Simulation summary

NdSbSc (I4/mmm, no. 139), (101) surface plane, terminated by half a plane of Nd, with Sc beneath; r²SCAN+rVV10; work function 3.11 eV
niobium tin carbide MAX phase; r²SCAN; plasma frequency along the a axis 6.0 eV; ωp (E ∥ c) 4.2 eV
Ca₂O₈Sn₃ (C2/m, no. 12), T = 600 K; r²SCAN; phonon frequency below which 50% of the heat is carried for a grain size of 100 nm 77 cm-1; phonon frequency below which 90% of the heat is carried for a grain size of 100 nm 210 cm-1
AsBaF₅ (Pbcm, no. 57); HSE; calculated VBM–CBM gap 6.74 eV
C₁₁H₁₅FN₂O₅ (C2, no. 5); r²SCAN+rVV10; formation energy per atom -0.43 eV/atom
TiPdSb (Pnma); r²SCAN; total DOS at the Fermi energy calculated with SOC 0.39 per eV per atom
Ti4IrZn (C2/m); r²SCAN; interband contribution to ε2 at 3 eV 14; interband contribution to ε2 at 5 eV 9.8
CaCuTe₃Y (P2₁/m, no. 11), (001) surface plane, terminated by 2 Te, with Y beneath, from the bulk band edges; r²SCAN+rVV10; surface electron affinity 4.20 eV
TbHg(100)/ZnIn₂Se₄(100) junction; r²SCAN+rVV10; shortest interfacial contact distance 2.77 Å; interface dipole potential step ΔV -1.69 eV
As₃La₈Se₄Te (R3̄m, no. 166); r²SCAN+rVV10; CIELAB lightness L* 53; CIELAB a* (+ red, − green) -11; b* -8; chroma C* 13
Ba₂Na₃PaSe₆ (C2/m, no. 12); r²SCAN+rVV10; Vzz(Ba) 5.32 ×10²¹ V/m²; EFG asymmetry parameter η at the Ba site 0.36; Ba quadrupolar coupling constant CQ (absolute value) 30.4 MHz; maximum barium nuclear quadrupole resonance (NQR) frequency 15.5 MHz; Vzz(Pa) -5.41 ×10²¹ V/m²; EFG asymmetry parameter η at the Pa site 0.33
LaInGeSe4 (P21); r²SCAN+rVV10; shortest Ge–Se distance 2.35 Å; shortest La–Se distance 3.03 Å; shortest In–Se distance 3.09 Å
GaAl(H₂S)BrCl₅·H₂O (P1, no. 1), gap: G0W0; the Bethe-Salpeter equation (on r²SCAN's bands, from G0W0's gap); calculated E_opt (lowest bright exciton, QP gap from G0W0) 6.22 eV
STeTl (P1, no. 1); MACE-MPA-0 (machine-learned potential); lowest zone-center optical phonon frequency (negative if imaginary) 31.20 cm-1
FeGa2Cl6 (C2/c); r²SCAN+U+rVV10; mean atomic volume 25.0 Å3/atom
Ba₂H₇Re (Fmm2, no. 42); r²SCAN; formation energy per atom -0.51 eV/atom
Pt2Pd2Fe3Co3 (Pmn21), 2 + 2 superlattice; HSE12; total magnetic moment per atom 1.72 Bohr magnetons per atom
C₁₀H₁₂S₄ (P1̄, no. 2); r²SCAN+rVV10 shifted to the HSE06 gap; n(0) 1.94; ion-clamped dielectric constant 3.76; index of refraction at 589 nm 2.03; long-wavelength refractive-index anisotropy 0.449; birefringence Δn at 589 nm 0.560; direct absorption onset at α = 1 μm⁻¹ 2.61 eV
RbGe2VCl8 (P-1); r²SCAN+U+rVV10; mean atomic volume 25.9 Å3/atom
Gd₅Si₄ (Pnma, no. 62), 155Gd Mössbauer spectrum; r²SCAN; site-averaged isomer shift δIS (rel. to SmPd₃ source) 0.42 mm/s
Ir₂Ti (Immm, no. 71), (110) surface plane; r²SCAN; work function 4.68 eV
interface of ZnₓCd₁₋ₓSe (x = 0.4375) with In₀.₅₆₂₅Al₀.₄₃₇₅As₀.₁₂₅P₀.₄₃₇₅Sb₀.₄₃₇₅ (substrate: InP(110)); HSE06+SOC; valence band offset Ev(Zn₀.₄₃₇₅Cd₀.₅₆₂₅Se) − Ev(In₀.₅₆₂₅Al₀.₄₃₇₅As₀.₁₂₅P₀.₄₃₇₅Sb₀.₄₃₇₅) -1.128 eV; calculated band gap of Zn₀.₄₃₇₅Cd₀.₅₆₂₅Se 1.684 eV; calculated band gap of In₀.₅₆₂₅Al₀.₄₃₇₅As₀.₁₂₅P₀.₄₃₇₅Sb₀.₄₃₇₅ 1.283 eV
Ba₃Cd₂Sb₄ (C2/m, no. 12), p-type conduction; HSE06+SOC; absolute Seebeck coefficient S(T = 600 K) at doping level N = 1e+18 cm⁻³ -14 μV K⁻¹; absolute Seebeck coefficient S(T = 600 K) at doping level N = 1e+19 cm⁻³ -11 μV K⁻¹; absolute Seebeck coefficient S(T = 600 K) at doping level N = 1e+20 cm⁻³ 28 μV K⁻¹; absolute Seebeck coefficient S(T = 600 K) at doping level N = 1e+21 cm⁻³ 29 μV K⁻¹
MgHgSn2P4 (I-4); r²SCAN; powder SHG coefficient 91.5 pm/V; largest second-harmonic generation d coefficient for all-parallel polarisations 125 pm/V; nonlinear optical Miller delta δM 0.107 pm/V
Al₃AuRu₂ (Cmmm, no. 65); r²SCAN; volume-normalised absorption cross-section of a small spherical particle in water over 400–700 nm 16 μm²/μm³; volume-normalised absorption cross-section of a small spherical particle in water over 700–1350 nm 5.6 μm²/μm³
Ba₃In₂MoO₉ (P3̄m1, no. 164); r²SCAN; hole–LO-phonon Fröhlich coupling αh 4.49; hole polaron stabilization energy 292 meV; average longitudinal optical (LO) phonon energy 61 meV
Se3S (P3121); HSEsol; mean atomic volume 26.6 Å3/atom
Cl₂Cs₂F₄Pt (I4/mmm, no. 139), [001] axis strained uniaxially by -1%; WC; energy relative to the unstrained structure 0.152 meV/atom; applied uniaxial stress (σ > 0 for tension) -0.266 GPa
CuZrF6·4H2O (P21/c), neutral Cu vacancy, Cu-rich; r²SCAN+rVV10; formation energy of the unrelaxed defect 5.64 eV; net moment change 1 μB
CrMn₂O₉Pb₂ (P1̄, no. 2); r²SCAN+U; m*_DOS (electrons) 2.0 mₑ; effective DOS Nc (T = 300 K) 6.9e+19 cm^-3; energy difference from the first conduction band to the next with the same spin 0.01 eV; energy separation to the opposite-spin conduction band minimum 0.20 eV; mh* 7.4 mₑ; mdh* 4.5 mₑ
CaMnO₁₂P₄ (C2/c, no. 15), T = 300 K; r²SCAN+U; lattice thermal conductivity along the a axis within a single 100 nm grain 0.94 W/mK
SrAg4Sb2 (R-3m); HSE06+SOC; intrinsic a-axis conductivity normalised by the relaxation time τ at 300 K 78 ×10¹⁸ per Ω m s; intrinsic a-axis conductivity normalised by the relaxation time τ at 600 K 80 ×10¹⁸ per Ω m s; intrinsic a-axis conductivity normalised by the relaxation time τ at 900 K 84 ×10¹⁸ per Ω m s; intrinsic c-axis conductivity per unit relaxation time (σc/τ) at T = 300 K 73 ×10¹⁸ per Ω m s; intrinsic c-axis conductivity per unit relaxation time (σc/τ) at T = 600 K 74 ×10¹⁸ per Ω m s; intrinsic c-axis conductivity per unit relaxation time (σc/τ) at T = 900 K 76 ×10¹⁸ per Ω m s